According to DFT (PBEsol), antifluorite lithium sulfide (Fm-3m, No. 225) has a volume of the conventional unit cell of 180.8 Å³, a number of atoms in the cell of 12 and a volume per atom of 15.07 Å³.
According to r2SCAN meta-GGA, Ba2Bi3F13 (I4mm) has a volume of the conventional unit cell of 535.3 Å³ and a number of atoms in the cell of 36.
According to EAM (force field), Ni5Cu3 (Cmmm) has a volume of the conventional unit cell (16 atoms) of 179.7 Å³ and a volume per atom of 11.23 Å³.
At the r2SCAN meta-GGA level, N4TaV2Zr (Pmm2, No. 25) shows a volume of the conventional unit cell (Z = 1) of 81.01 Å³.
According to r2SCAN meta-GGA, LiS2Sb (P4/mmm, No. 123) has a volume of the conventional unit cell of 79.25 Å³, a number of formula units Z of 1 and a volume per atom of 19.81 Å³.
At the PET-MAD-S 1.6 (machine-learned potential) level, PbSe2Sn (P4/nmm, No. 129) shows a volume of the conventional unit cell (Z = 2) of 230.5 Å³ and a volume per atom of 28.81 Å³.
According to DFT (PBEsol), WMo (Pmm2) has a volume of the conventional unit cell (8 atoms) of 124.1 Å³.
At the DFT (PBEsol) level, CrNb (R-3m, No. 166) shows a volume of the conventional unit cell (hexagonal axes, Z = 3) of 89.11 Å³.
At the DFT (PBEsol) level, La2LuNi2 (Cmmm, No. 65) shows a volume of the conventional unit cell of 230.8 Å³, a number of formula units Z of 2 and a volume per atom of 23.08 Å³.
At the WC level, Cd4MgSSe4 (Imm2, No. 44) shows a volume of the conventional unit cell of 545.8 Å³, a number of formula units Z of 2 and a volume per atom of 27.29 Å³.
According to rev-vdW-DF2, Ba2BiSb3O8 (Cm) has a volume of the conventional unit cell (28 atoms) of 571.9 Å³.
According to r2SCAN meta-GGA, B2CaPt8Sr (P6/mmm, No. 191) has a volume of the conventional unit cell of 197.3 Å³ and a number of atoms in the cell of 12.
At the r²SCAN+rVV10 level, As2KO7Y (C2, No. 5) shows a volume of the conventional unit cell (Z = 2) of 332.6 Å³.
At the HSE06 hybrid DFT level, K2MgS4Zr (P2/m, No. 10) shows a volume of the conventional unit cell (Z = 1) of 184.6 Å³ and a volume per atom of 23.08 Å³.
At the HSE06 hybrid DFT level, Sn4C2TeSe (P-6m2) shows a volume of the conventional unit cell (8 atoms) of 159.8 Å³ and a volume per atom of 19.97 Å³.
According to DFT (PBEsol), Nb5Cr (Cmmm) has a volume of the conventional unit cell of 197.8 Å³ and a number of atoms in the cell of 12.
According to HSE06 hybrid DFT, Al2PtRhTi2 (P-6m2, No. 187) has a volume of the conventional unit cell of 88.86 Å³ and a number of formula units Z of 1.
At the r2SCAN meta-GGA level, full-Heusler AlFe2Nb shows a volume of the conventional unit cell of 202.6 Å³, a number of formula units Z of 4 and a volume per atom of 12.66 Å³.
According to Stillinger-Weber (force field), HgSeTeZn (Pmm2, No. 25) has a volume of the conventional unit cell (4 atoms) of 112.0 Å³.
At the PET-OMat-S (machine-learned potential) level, Al4NiSi2Y2 (I4/mmm, No. 139) shows a volume of the conventional unit cell (Z = 2) of 325.0 Å³ and a volume per atom of 18.06 Å³.
At the PET-OMat-S+D3(BJ) (machine-learned potential) level, β-zirconium nitride chloride shows a volume of the conventional unit cell (hexagonal axes) of 308.6 Å³, a number of formula units Z of 6 and a volume per atom of 17.15 Å³.
At the r2SCAN meta-GGA level, B4Ga3O12Sn (R32, No. 155) shows a volume of the conventional unit cell (hexagonal axes, Z = 3) of 574.2 Å³ and a volume per atom of 9.570 Å³.
At the r2SCAN meta-GGA level, AgMg2Ru (Fm-3m, No. 225) shows a volume of the conventional unit cell (Z = 4) of 255.2 Å³.
At the r2SCAN meta-GGA level, Mg2TaN3 (C2/m) shows a volume of the conventional unit cell (24 atoms) of 249.4 Å³ and a volume per atom of 10.39 Å³.
According to DFT (PBE), GeN8Si4Sn (Pm, No. 6) has a volume of the conventional unit cell of 166.6 Å³ and a number of atoms in the cell of 14.
According to Stillinger-Weber (force field), S2Se3Zn5 (I-4m2, No. 119) has a volume of the conventional unit cell (20 atoms) of 434.5 Å³.
According to r²SCAN+rVV10, arsenopyrite-type cobalt diantimonide has a volume of the conventional unit cell of 238.0 Å³ and a number of formula units Z of 4.
According to r2SCAN meta-GGA, As2InPd7Sb2 (C2/m, No. 12) has a volume of the conventional unit cell of 464.8 Å³, a number of formula units Z of 2 and a volume per atom of 19.36 Å³.
At the r2SCAN meta-GGA level, As2CaO6 (P63/mcm, No. 193) shows a volume of the conventional unit cell of 208.1 Å³ and a number of formula units Z of 2.
According to HSE06 hybrid DFT, Br2CdCl2K2 (I4/mmm, No. 139) has a volume of the conventional unit cell (Z = 2) of 454.4 Å³ and a volume per atom of 32.45 Å³.
According to DFT (PBEsol), BaO6PbSrZr (F-43m, No. 216) has a volume of the conventional unit cell of 590.4 Å³ and a number of formula units Z of 4.
At the DFT (PBEsol) level, Ag2Ba (Imma, No. 74) shows a volume of the conventional unit cell (Z = 4) of 320.6 Å³.